Computed values

Q: What does DFT-r2SCAN give for Pt2PdP in Cmcm?
A: The absorption cross section per particle volume (C_abs/V) for a small sphere immersed in water, 400 to 700 nm is 15 μm²/μm³ and the absorption cross section per particle volume (C_abs/V) for a small sphere immersed in water, 700 to 1350 nm is 4.8 μm²/μm³.

Task: estimate the r2SCAN+rVV10 result for YTl3Se3 in P21/m.
Answer: Vzz(Y) 1.06 ×10²¹ V/m² and Y quadrupolar asymmetry parameter ηQ 0.26

Task: estimate the DFT-r2SCAN result for TaNb2Cr2N5 in Imm2 (at 10 GPa).
Answer: DOS near EF (about ±0.2 eV) 0.391 states/eV per atom, spin polarisation near the Fermi level 0.45 % and largest single-site spin moment (m_max) 2.497 Bohr magnetons

Task: estimate the r2SCAN+rVV10 result for C4H10CuN2O4 in C2/m.
Answer: G-modulus 10.3 GPa, Young's modulus 27.8 GPa, Poisson's ratio ν 0.35, ρ 2.07 g/cc, B 29.4 GPa and AU 8.9

Q: What does DFT-r2SCAN give for IrNi3Ca2P4 in P-4m2?
A: The average QTAIM atomic volume of Ca is 12.0 Å3, the average QTAIM atomic volume of Ni is 12.2 Å3, the average QTAIM atomic volume of Ir is 19.5 Å3 and the average QTAIM atomic volume of P is 16.8 Å3.

Task: estimate the DFT-r2SCAN result for Rh3Sc3Ge2Si in P-62m.
Answer: number of 4p electrons per germanium atom in filled states 3.2, occupied Ge 4p band center relative to the Fermi level -2.94 eV, number of 3p electrons per silicon atom in filled states 2.8 and occupied Si 3p band center relative to the Fermi level -4.07 eV

Q: What does r2SCAN+U shifted to the HSE06 gap give for PaCrBi2O6 in P1?
A: The calculated energy difference ΔE (absorption onset minus band gap) is 0.18 eV, the direct optical absorption onset E_onset at 10 μm⁻¹ is 2.74 eV, the direct contribution to the absorption coefficient at 589 nm is 0.00 per μm and the ideal solar cell efficiency for a 0.5 μm thick absorber with direct absorption only is 15.9 %.

Task: estimate the DFT-r2SCAN result for GaIn2AlO6 in P-6m2 (fixed ScIn2GaO6 cell).
Answer: lowest zone-centre optic mode frequency (negative when imaginary) 85.63 cm^-1

Task: estimate the DFT-r2SCAN result for Be2LiAsH2 in P21/m.
Answer: m*_DOS (electrons) 1.5 mₑ, 300 K effective density of conduction-band states NC 4.7e+19 cm⁻³, spacing of the two lowest CBs 0.24 eV, hole mass 0.96 mₑ, hole density-of-states effective mass 1.2 mₑ and VB effective density of states at 300 K 3.2e+19 cm⁻³

Task: estimate the r2SCAN+U result for a neutral Ca vacancy (V_Ca) in double perovskite CrCa2SbO6 (under calcium-rich conditions).
Answer: variation of the total magnetic moment -2 Bohr magnetons

Q: What does DFT-r2SCAN give for Al2RhLa8 in Immm?
A: The shortest La–Rh bond length is 2.85 Å, the La–La nearest-neighbor distance is 3.27 Å and the shortest La–Al bond length is 3.37 Å.

Task: estimate the DFT-r2SCAN result for Cd5Mg2STe6 in R3m (biaxially strained by -1.2% in the (0001) plane).
Answer: lowest zone-centre optic mode frequency (negative when imaginary) 16.86 cm^-1

Q: What does DFT-r2SCAN give for MoV2C3 in P63/mmc (spin-orbit: if heavy)?
A: The r2SCAN square-wire resistivity ρ (w = 8 nm, T = 300 K, any SOC correction included) is 40.3 μΩ cm.

Q: What does DFT-r2SCAN give for Ir2BaSi2 in P21/c?
A: The Vzz(Ba) is 7.62 ×10²¹ V/m², the Ba quadrupolar asymmetry parameter ηQ is 0.98, the size of the Ba NMR quadrupolar coupling CQ is 43.5 MHz and the highest-frequency Ba NQR line is 25.0 MHz.

Q: What does DFT-r2SCAN give for In5Cu2Ti4 in P2/m?
A: The elastic tensor component C44 is 68.1 GPa, the elastic tensor component C55 is 54.5 GPa, the elastic tensor component C66 is 76.5 GPa, the elastic tensor component C15 is -15.5 GPa, the elastic tensor component C25 is -0.5 GPa and the elastic tensor component C35 is 3.8 GPa.

Task: estimate the DFT-r2SCAN result for Ru3V2Si2 in R3m.
Answer: number of 3d electrons per vanadium atom in filled states 3.7, occupied V 3d band center relative to the Fermi level -2.30 eV, number of 4d electrons per ruthenium atom in filled states 7.4, occupied Ru 4d band center relative to the Fermi level -3.03 eV, number of 3p electrons per silicon atom in filled states 2.9 and occupied Si 3p band center relative to the Fermi level -3.89 eV

Task: estimate the r2SCAN with HSE06 band edges result for a substitutional O impurity at the N site (O_N) in orthorhombic zinc silicon nitride (4a (0.06, 0.6, 0.35), allowed μi giving the lowest defect ΔHf) (remark: further charges may be stable).
Answer: formation energy in the +1 charge state with the Fermi level at the valence band maximum -1.95 eV and formation energy in the -1 charge state with the Fermi level at the valence band maximum 7.39 eV

Task: estimate the r2SCAN+rVV10 result for TmTl(111) [Pm-3m]/FeSn2(110) [I4/mcm].
Answer: interfacial work of separation 2.40 J m⁻², closest atomic contact across the interface 2.91 Å and Φ(TmTl) − Φ(FeSn2) -1.43 eV

Q: What does r2SCAN+U give for NbTi2Sr3O9 in P-3m1?
A: The elastic tensor component C11 is 330 GPa, the elastic tensor component C12 is 110 GPa, the elastic tensor component C13 is 118 GPa, the elastic tensor component C33 is 322 GPa, the elastic tensor component C44 is 118 GPa and the elastic tensor component C14 is -10.7 GPa.

Task: estimate the PBEsol+DMFT at 600 K with a fixed double counting result for FeMn5Ti4Si2 in P2/m (double counting: fixed, bands: pbesol, kelvin: 600).
Answer: spectral weight on magnetic ions normalised to the total at the poorer edge of the DMFT energy gap, assigned 0 if there is no gap or a broad band sets it 0.00 %

Task: estimate the r2SCAN+U result for tavorite lithium manganese hydroxyphosphate.
Answer: Néel temperature TN 51 K, magnetic ordering temperature in the mean-field approximation 80 K, paramagnetic Curie–Weiss temperature 56 K, spin-wave bandwidth 19 meV, speed of the fastest magnons 1.9 km/s and slowest magnon speed 0.92 km/s

Task: estimate the DFT-PBEsol result for CrPt5P in P4/mmm.
Answer: DOS near EF (about ±0.2 eV) 0.807 states/eV per atom, spin polarisation near the Fermi level 81.73 %, largest single-site spin moment (m_max) 2.966 Bohr magnetons and μ_orb of the most magnetic element 0.134 Bohr magnetons

Task: estimate the DFT-r2SCAN result for MgAlON in Pca21.
Answer: G-modulus 83.6 GPa, Young's modulus 214 GPa, Poisson's ratio ν 0.28, ρ 3.04 g/cc, B 161 GPa and AU 0.04

Task: estimate the r2SCAN with HSE06 band edges result for a substitutional N impurity at the O site (N_O) in La4Si2O7Se3 in I41/amd (8e (0, 0.25, 0.14), under optimal growth conditions for forming this defect).
Answer: formation energy in the -1 charge state with the Fermi level at the valence band maximum 1.88 eV